Ca5Ge3O11 [No. 2] (at 600 K) was studied in r²SCAN, where its κph equals 1.4 W m-1 K-1, its κ_lat without phonon-isotope scattering equals 1.4 W m-1 K-1, its lattice contribution to the thermal conductivity with 100 nm grains equals 1.4 W m-1 K-1, its lattice thermal diffusivity αL equals 0.51 mm²/s, its heat capacity at constant volume (Cv) equals 2.80 MJ/(m³ K) and its heat-capacity-weighted relative anharmonic linewidth (% of phonon frequency) equals 6.9. Within HSE06, intermetallic Ni2Pd2Au [No. 47] (1 + 1 superlattice) (remark: doubtful: the run may have ended in a false, metastable or unconverged electronic or spin state) is found to have a total magnetic moment per atom of 0.51 μB/atom. Within r2SCAN+rVV10 with HSE06 band edges, the tetragonal Ga2AsP(100) [zincblende (110)]/rhombohedral Ba3As2O8(01-12) heterojunction is found to have a VBM of Ga2AsP relative to Ba3As2O8 of 3.77 eV and a CBM of Ga2AsP relative to Ba3As2O8 of -0.739 eV. titanium dioxide [No. 33] (-2% uniaxial strain along [010]) was studied in HSE06, where its calculated energy band gap equals 4.94 eV. In the lab, unstrained TiO2 (anatase, I41/amd) shows a band gap of 3.26 eV. L12 PtNi3 [Pm-3m] (+1.5% uniaxial strain along [110]) was studied in PBEsol, where its calculated energy band gap equals 0.00 eV. BaGdFe2O5 (barium gadolinium iron oxide) [No. 51] was studied in r²SCAN, where its T_ord (mean field) equals 572 K and its Curie-Weiss temperature θCW equals -253 K. The (100) face of AlZrSbO6 [No. 102] (3 O termination above AlZrSb) was studied in r²SCAN, where its tensile surface stress τ averaged over in-plane directions equals 1.1 N/m. Within r2SCAN+rVV10, orthorhombic Sb2Se3(100) covered by cubic GaSb(100) is found to have a minimum atom–atom distance between film and substrate of 2.46 Å. Within r2SCAN with HSE06 band edges, a Va_O center in orthorhombic cesium sulfate (site 4c at 0.44 0.25 0.59) (remark: further charges may be stable; From another starting structure this defect rearranged the whole cell, so a lower form exists, its energies are upper limits, and its levels may be wrong) is found to have a number of unpaired electrons (q = +1) of 1 and a number of unpaired electrons (q = 0) of 0.00. Within r²SCAN, Ag6Mg3Ge4O12 [C2/m] is found to have a transparency bandwidth above the lowest plasmon energy of 1.36 eV, a spectral width of the hyperbolic region of 1.76 eV, a chroma C* of 50, a lightness L* of 49, a CIE a* of 46 and a b* (yellowness/blueness) of 18. Within r2SCAN+U, KNaNpBr6 (potassium sodium neptunium bromide) [No. 163] is found to have a calculated energy band gap of 2.07 eV. Within PBEsol, BaRh3B2 (barium rhodium boride) [No. 191] is found to have a minimum optical phonon frequency ω_min at the Γ point (imaginary modes negative) of 84.31 1/cm. BaSrLa2F10 (barium strontium lanthanum fluoride) [No. 139] was studied in SevenNet-l3i5 (machine-learned potential), where its formation energy from the elements equals -4.05 eV/atom. Within r2SCAN+D3(BJ), Hf3ZrS4Se4 [No. 10] is found to have a unit-cell edge length a of 6.401 Å, a b of 3.697 Å and a length of lattice vector c of 12.19 Å. intermetallic Ba2IrAu [No. 11] was studied in r²SCAN, where its real part of the dielectric constant at a wavelength of 633 nm equals 3.6 and its imaginary part of the dielectric function at 633 nm equals 12. Within r²SCAN, the S_N–As_N complex in hexagonal gallium nitride is found to have a binding energy of the complex (As_N^{+1} + S_N^{+1} ⇌ (As_N-S_N)^{+2}, > 0 is attractive) of -0.29 eV and a binding energy of the complex (As_N^{0} + S_N^{+1} ⇌ (As_N-S_N)^{+1}, > 0 is attractive) of -0.03 eV. Within r²SCAN, ScZr5C6 (scandium zirconium carbide) [No. 12] is found to have a Sc 3d PDOS at EF (states/eV/Sc atom) of 0.15, a Zr 4d PDOS at EF (states/eV/Zr atom) of 0.13 and a C 2p PDOS at EF (states/eV/C atom) of 0.33. Within r²SCAN, intermetallic Rh4Ir5 [No. 139] is found to have a N(EF) with SOC of 0.92 per eV per atom and a cohesive energy with SOC of 5.92 eV/atom. Bi9Sc6Ga8IrO36 [No. 3] was studied in HSE06, where its calculated energy band gap equals 2.62 eV. Within r²SCAN, CeO(SeO4) [No. 15] is found to have an electron DOS effective mass of 24 m₀, a Nc at 300 K of 2.9e+21 cm⁻³, an energy separation between the two lowest conduction bands of 0.00 eV, a valence-band hole effective mass of 1.7 m₀, a mdh* of 10 m₀ and an effective valence band density of states (300 K) of 8.4e+20 cm⁻³. Within r²SCAN, MgRh3Ir2 [C2/m] is found to have a mean net atomic charge of Mg from Bader analysis of 1.60 e, a mean net atomic charge of Rh from Bader analysis of -0.34 e and a mean net atomic charge of Ir from Bader analysis of -0.30 e. intermetallic V5W3 [No. 65] was studied in r²SCAN, where its single-crystal elastic constant C44 equals 39.6 GPa, its single-crystal elastic constant C55 equals 60.2 GPa and its single-crystal elastic constant C66 equals 92.1 GPa. La3Pd3Ge (lanthanum palladium germanide) [No. 44] was studied in r²SCAN, where its plasma frequency ωp equals 2.74 eV, its √⟨v_F²⟩ equals 3.76 ×10⁵ m/s, its interconnect figure of merit ρλ equals 26.2 ×10⁻¹⁶ Ω m², its minimum unscreened plasma frequency equals 2.15 eV, its maximum Drude plasma frequency equals 3.03 eV and its product of bulk resistivity and mean free path (ρ0λ) along the optimal axis equals 21.1 ×10⁻¹⁶ Ω m². BiGaGeO5 [No. 15] was studied in r2SCAN shifted to the HSE06 gap, where its direct-transition absorption onset at α = 1 × 10⁴ cm⁻¹ equals 4.25 eV, its calculated optical absorption onset relative to Eg equals 0.43 eV, its direct-transition absorption onset at α = 10 × 10⁴ cm⁻¹ equals 4.58 eV, its 589 nm absorption coefficient due to k-conserving transitions equals 0.00 per μm and its ideal solar cell efficiency for a 0.5 μm thick absorber with direct absorption only equals 0.0 %. Within HSE06, CaCF [C2/m] is found to have a calculated minimum direct band gap of 5.21 eV and a bandgap calculated with spin–orbit coupling (SOC) of 5.07 eV. Within r²SCAN, normal spinel magnesium aluminate is found to have a calculated density of 3.59 g cm⁻³ and a cohesive energy (E_coh) of 6.15 eV/atom. Experiment gives it a density of 3.58 g/cm³ (spinel) and a cohesive energy of 6.101 eV per atom. Al2RhTa3O6F12 [P-3] was studied in r2SCAN+rVV10, where its calculated density equals 5.83 g cm⁻³, its energy above the convex hull of competing phases equals 84 meV/atom and its cohesive energy (E_coh) equals 5.94 eV/atom. Within r2SCAN+rVV10, Y4ScTe5 (yttrium scandium telluride) [No. 87] is found to have a nearest-neighbour Sc–Te distance of 2.94 Å and a nearest-neighbour Y–Te distance of 3.05 Å. Within r2SCAN+U, the (10-10) face of Na14Mn2O9 (sodium manganese oxide) [No. 147] (Na termination above NaO, from the bulk band edges) is found to have a surface electron affinity (EA) of 1.65 eV. intermetallic MgRuPtAl [No. 216] was studied in r²SCAN, where its absorption cross section per unit volume of a small sphere in water from 400 to 700 nm equals 21 μm²/μm³ and its absorption cross section per unit volume of a small sphere in water from 700 to 1350 nm equals 8.1 μm²/μm³. Within r²SCAN, intermetallic Ta4W5 [No. 164] (remark: metallic, and in good metals electrons carry most of the heat) is found to have an electron thermal conductivity ke at 300 K (WF law) of 110 W m-1 K-1, a ratio of bulk to shear moduli (K/G) of 2.95, a longitudinal sound velocity of 4.60 km s⁻¹, a transverse elastic wave velocity vt of 2.22 km s⁻¹, a mean sound velocity vm of 2.50 km s⁻¹, a Debye temp. of 291 K and a glass limit of κ_lat of 0.77 W m-1 K-1. Holes in Cs2SnI6 [Fm-3m] was studied in HSE06 with spin–orbit coupling, where its Seebeck coefficient S at T = 600 K and doping concentration 1e+18 cm⁻³ equals 610 μV K⁻¹, its Seebeck coefficient S at T = 600 K and doping concentration 1e+19 cm⁻³ equals 446 μV K⁻¹, its Seebeck coefficient S at T = 600 K and doping concentration 1e+20 cm⁻³ equals 257 μV K⁻¹ and its Seebeck coefficient S at T = 600 K and doping concentration 1e+21 cm⁻³ equals 112 μV K⁻¹.